Crystal; Space group; Functional; Result
SnB2TiS6; R-3; HSE06; conventional cell volume (hexagonal axes, 30 atoms) 607.7 Å³
HgZnS2; P3m1; PET-OMat-S (machine-learned potential); "conventional cell volume (4 atoms) 93.68 Å³; volume per atom 23.42 Å³"
Cl1 Ir1 La1; No. 166; r2SCAN+rVV10; conventional cell volume (hexagonal axes, Z = 6) 467.8 Å³
Ba1 O12 P4 Sr1; No. 10; PBEsol; conventional cell volume (18 atoms) 205.9 Å³
silver chromium disulfide (AgCrS2); No. 166; PBEsol; "conventional cell volume (hexagonal axes, 12 atoms) 222.5 Å³; volume per atom 18.54 Å³"
Al3 In1 N4; No. 12; MACE-MPA-0 (machine-learned potential); "conventional cell volume 152.9 Å³; number of formula units Z 2"
B1 Mo1 Ru2 V3; No. 227; PBE; "conventional cell volume (112 atoms) 1504 Å³; volume per atom 13.43 Å³"
potassium aurate (KAuO2); No. 63; optPBE-vdW; conventional cell volume (Z = 4) 312.0 Å³
Mg1 Pb1 Sn1 Te3; No. 5; MACE-MPA-0 (machine-learned potential); "conventional cell volume 381.1 Å³; number of formula units Z 2"
Cs2 Ir1 K1 O6; No. 225; PBEsol; conventional cell volume (Z = 4) 713.1 Å³
Co1 Si3 Ta8; No. 89; PBEsol; "conventional cell volume (Z = 1) 188.1 Å³; volume per atom 15.68 Å³"
La3ZrAl8; R3m; r2SCAN; "conventional cell volume (hexagonal axes) 763.6 Å³; number of atoms in the cell 36"